With r²SCAN, we obtain for Sr15Pd5O24 (R32) a unit-cell volume (hexagonal axes, 132 atoms) of 1921 Å³.
With r²SCAN+rVV10, we obtain for Sr2Cu2PdO4Cl2 (I4/mmm) a unit-cell volume of 366.1 Å³, a number of atoms in the cell of 22 and a volume per atom of 16.64 Å³.
With GGA-PBEsol, we obtain for GaBiO₄ (Cmmm) a unit-cell volume of 142.5 Å³ and a number of atoms in the cell of 12.
Calculations on Fe₅Al₂ (R3̄m) with GGA-PBEsol yield a unit-cell volume (hexagonal axes, 21 atoms) of 243.0 Å³ and a volume per atom of 11.57 Å³.
Calculations on WRu₂Pt (P4/mmm) with WC yield a unit-cell volume (4 atoms) of 57.07 Å³.
Calculations on CaZnIn (C2/m) with GGA-PBEsol yield a unit-cell volume (12 atoms) of 276.6 Å³.
With TM, we obtain for La₂AlTe (P4/mmm) a unit-cell volume of 129.9 Å³ and a number of atoms in the cell of 4.
Calculations on hexagonal cesium trichlorovanadate(II) (P6₃/mmc) with PET-OMat-S+D3(BJ) (machine-learned potential) (remark: not the ground state) yield a unit-cell volume (Z = 2) of 275.5 Å³ and a volume per atom of 27.55 Å³.